Computed values

Formula & Space group & Functional & Remark & Result \\
\hline
Mn8Ni6Si3 & Pm-3m & r2SCAN & - & unit cell volume (17 atoms) 227.3 Å³ \\
DyTi$_{2}$InGa$_{3}$ & Fmm2, #42 & PBEsol & - & unit cell volume (Z = 4) 509.0 Å³; volume per atom 18.18 Å³ \\
zirconium diselenide & R$\bar{3}$m, #166 & r2SCAN+D3(BJ) & - & unit cell volume (hexagonal axes, 18 atoms) 465.6 Å³ \\
Ni2AgAl3 & P4/mmm & r2SCAN & - & unit cell volume 79.13 Å³; number of atoms in the cell 6; volume per atom 13.19 Å³ \\
MgCdZn$_{4}$S$_{6}$ & Cm, #8 & MACE-MPA-0 (machine-learned potential) & - & unit cell volume 518.4 Å³; number of atoms in the cell 24; volume per atom 21.60 Å³ \\
B2 LaMg & Pm-3m & LDA & - & unit cell volume (2 atoms) 57.52 Å³; volume per atom 28.76 Å³ \\
Pb$_{3}$MgSnTe$_{5}$ & R3m, #160 & B3LYP & doubtful: this method may have relaxed the cell to another structure than the given one & unit cell volume (hexagonal axes, 30 atoms) 1105 Å³ \\
Sr$_{3}$Ni$_{3}$Si$_{7}$ & Amm2, #38 & r2SCAN & - & unit cell volume (26 atoms) 461.8 Å³ \\
Mg$_{3}$GeS$_{2}$Se$_{2}$ & Cmmm, #65 & PET-OMat-S (machine-learned potential) & - & unit cell volume 321.5 Å³; number of formula units Z 2 \\
Zr4C3 & C2/m & r2SCAN & - & unit cell volume (42 atoms) 630.0 Å³; volume per atom 15.00 Å³ \\
Mg$_{3}$InGaTe$_{4}$ & I$\bar{4}$m2, #119 & r2SCAN+rVV10 & - & unit cell volume (36 atoms) 1192 Å³ \\
RuRh & P$\bar{6}$m2, #187 & PBEsol & - & unit cell volume (Z = 1) 26.80 Å³ \\
Mn$_{3}$Ni & I4/mmm, #139 & r2SCAN & - & unit cell volume (16 atoms) 213.4 Å³ \\
Nb$_{4}$VW$_{3}$Al$_{4}$ & P2/m, #10 & r2SCAN & - & unit cell volume 195.5 Å³; number of atoms in the cell 12 \\
MnCo3 & Pm-3m & PBE & doubtful: the run may have ended in a false, metastable or unconverged electronic or spin state & unit cell volume 41.32 Å³; number of atoms in the cell 4; volume per atom 10.33 Å³ \\
Sm$_{2}$RhAu & Fm$\bar{3}$m, #225 & PBE & - & unit cell volume 369.8 Å³; number of atoms in the cell 16 \\
C$_{6}$H$_{4}$ClNO & P2$_{1}$, #4 & r2SCAN+D4 & - & unit cell volume (26 atoms) 302.6 Å³; volume per atom 11.64 Å³ \\
HgMo$_{3}$Te$_{2}$Se$_{4}$ & P$\bar{6}$m2, #187 & r2SCAN+rVV10 & - & unit cell volume (10 atoms) 228.8 Å³ \\
Pa$_{3}$Rh$_{3}$Sb$_{4}$ & Imm2, #44 & r2SCAN & - & unit cell volume (20 atoms) 470.8 Å³ \\
BaPdAlSi2 & I-4m2 & r2SCAN & - & unit cell volume 201.3 Å³; number of atoms in the cell 10 \\
InB$_{2}$N$_{2}$P & P3m1, #156 & HSE06+D3(BJ) & doubtful: it relaxed to a cell whose proportions differ from the given one's by over 8% & unit cell volume (12 atoms) 137.0 Å³; volume per atom 11.42 Å³ \\
CuAgCd$_{2}$Ga$_{2}$Se$_{6}$ & P1, #1 & PBEsol & - & unit cell volume 294.9 Å³; number of formula units Z 1; volume per atom 24.58 Å³ \\
ordered Hf$_{0.5}$Ti$_{0.5}$SiO$_{4}$ & Imm2, #44 & PBEsol & - & unit cell volume (24 atoms) 231.3 Å³ \\
Nb10Cr & C2/m & GFN1-xTB (tight binding) & - & unit cell volume 399.6 Å³; number of atoms in the cell 22; volume per atom 18.16 Å³ \\